{"compound": "NiRhIr", "space_group": "Imm2", "method": "r²SCAN", "partial DOS of Ni 3d states at E_F per eV and Ni atom": 1.19, "partial DOS of Rh 4d states at E_F per eV and Rh atom": 1.14, "partial DOS of Ir 5d states at E_F per eV and Ir atom": 1.32}
{"compound": "tetragonal La2Pd4InSn3", "space_group": "P-4m2, tetragonal", "method": "r²SCAN", "partial DOS of Sn 5p states at E_F per eV and Sn atom": 0.54}
{"compound": "cubic Mn2FeSi", "space_group": "F-43m, cubic", "method": "r²SCAN", "partial DOS of Mn 3d states at E_F per eV and Mn atom": 0.49, "partial DOS of Fe 3d states at E_F per eV and Fe atom": 0.45, "partial DOS of Si 3p states at E_F per eV and Si atom": 0.063}
{"compound": "monoclinic MnCo4Zn", "space_group": "C2/m, monoclinic", "method": "r²SCAN", "partial DOS of Mn 3d states at E_F per eV and Mn atom": 0.31, "partial DOS of Co 3d states at E_F per eV and Co atom": 0.67, "partial DOS of Zn 3d states at E_F per eV and Zn atom": 0.025}
{"compound": "monoclinic Ca3Pt2As4", "space_group": "C2/m, monoclinic", "method": "r²SCAN", "partial DOS of Ca 3d states at E_F per eV and Ca atom": 0.20, "partial DOS of Pt 5d states at E_F per eV and Pt atom": 0.32, "partial DOS of As 4s states at E_F per eV and As atom": 0.016, "partial DOS of As 4p states at E_F per eV and As atom": 0.37}
{"compound": "cubic AgMn2Se4", "space_group": "Fd-3m, cubic", "method": "r²SCAN", "partial DOS of Ag 4d states at E_F per eV and Ag atom": 0.11, "partial DOS of Mn 3d states at E_F per eV and Mn atom": 0.31, "partial DOS of Se 4p states at E_F per eV and Se atom": 0.45}
{"compound": "hexagonal Ti4AsPN2", "space_group": "P-6m2, hexagonal", "method": "r²SCAN", "partial DOS of Ti 3d states at E_F per eV and Ti atom": 0.46, "partial DOS of As 4s states at E_F per eV and As atom": 0.007, "partial DOS of As 4p states at E_F per eV and As atom": 0.060, "partial DOS of P 3p states at E_F per eV and P atom": 0.047, "partial DOS of N 2p states at E_F per eV and N atom": 0.026}
{"compound": "tetragonal UFe2P2", "space_group": "I4/mmm, tetragonal", "method": "r²SCAN", "partial DOS of U 6d states at E_F per eV and U atom": 0.24, "partial DOS of U 5f states at E_F per eV and U atom": 1.10, "partial DOS of Fe 3d states at E_F per eV and Fe atom": 0.92, "partial DOS of P 3p states at E_F per eV and P atom": 0.12}